| Formula | Space group | System | Method | Remark | Result |
|---|---|---|---|---|---|
| IrSi3Tb | I4mm | - | HSE06 | - | thermopower of the undoped material at room temperature assuming DOS-proportional scattering 6 μV/K; thermopower of the undoped material at 600 K assuming DOS-proportional scattering 11 μV/K; thermopower of the undoped material at 900 K assuming DOS-proportional scattering 14 μV/K |
| C8H12CaN2O8 | P2_1/c | - | r2SCAN+rVV10 | - | bulk modulus B 33 GPa |
| Ba2TmNbO6 | Fm-3m | - | r2SCAN | - | G-modulus 93.3 GPa; E 233 GPa; Poisson's ratio ν 0.25; density 7.10 g/cm³; bulk modulus B 155 GPa; elastic anisotropy (universal index) 0.15 |
| In4RuSr | Pmma | - | r2SCAN | - | unscreened Drude plasma energy 3.51 eV; unscreened plasma energy (minimum over polarisation directions) 2.57 eV; lowest plasmon energy ħω_pl 12.02 eV; solar absorptivity of the opaque material 45 %; T_lum (film thickness 10 nm) 20 %; hyperbolic bandwidth 0.00 eV |
| NaH2AsO4·H2O | P2_1/m | - | r2SCAN+rVV10 | without LO-TO splitting | maximum zone-center phonon frequency (no LO-TO splitting) 3529 cm-1 |
| CaSeO3 | Pnma | at 600 K | r2SCAN | - | intragranular κ_lat along the a axis (grain size 100 nm) 2.0 W/(m K); lattice thermal conductivity along the b axis within a single 100 nm grain 2.5 W/(m K); lattice thermal conductivity κL of an individual 100 nm crystallite along the c axis 2.3 W/(m K) |
| C4SbTi6 | Cmcm | - | r2SCAN | - | plasma energy ħω_p 2.62 eV; square root of the mean-square Fermi velocity 3.45 ×10⁵ m/s; ρ0 × λ 25.8 ×10⁻¹⁶ Ω m²; smallest intraband plasma frequency 1.97 eV; maximum plasma frequency 3.30 eV; ρ × λ (best axis) 16.0 ×10⁻¹⁶ Ω m² |
| cesium beryllium phosphate | Pnma | - | r2SCAN | - | electron density-of-states effective mass 0.50 m₀; effective density of states in the conduction band at room temperature 8.8e+18 cm^-3; splitting between the lowest and second-lowest conduction bands 0.47 eV; effective hole mass 1.8 m₀; valence-band density-of-states effective mass 4.5 m₀; hole effective density of states (Nv) at room temperature 2.4e+20 cm^-3 |
| ZrBe13 | Fm-3c | - | r2SCAN | - | imaginary part of the interband dielectric function at 0.5 eV 81; imaginary part of the interband dielectric function at 0.75 eV 40; imaginary part of the interband dielectric function at 1 eV 13; imaginary part of the interband dielectric function at 1.25 eV 9.6; imaginary part of the interband dielectric function at 1.5 eV 12; imaginary part of the interband dielectric function at 2 eV 16 |
| KS5Ta | P2_1/c | - | r2SCAN with spin–orbit coupling | - | spin splitting of the valence band 0.00 meV; VB spin-splitting coefficient α 0.00 eV Å; CB spin splitting 0.00 meV; conduction-band spin-splitting constant α 0.00 eV Å |
| MoO10Si2W | P-1 | - | HSE06 | - | average nearest-neighbor distance around Mo (CN = 6) 1.884 Å |
| C4H21NO6 | P2_1/m | - | r2SCAN+rVV10 | - | CBM effective mass 0.88 m₀ |
| Mn5TiW4 | Cmmm | - | r2SCAN | - | net magnetization 0.00 μB/atom |
| CoO14S2Te2Y2 | P-1 | - | r2SCAN+U | - | stiffness coefficient c45 -12.9 GPa; stiffness coefficient c46 2.0 GPa; stiffness coefficient c56 0.6 GPa |
| Ge3SnTe4 | Pmmm | - | HSE06 | - | computed electronic band gap 0.00 eV |
| Ti4GeN2 | Cmcm | - | PBEsol | - | ωln 31.2 meV; product λ⟨ω²⟩ of EPC constant and mean square phonon frequency 471 meV² |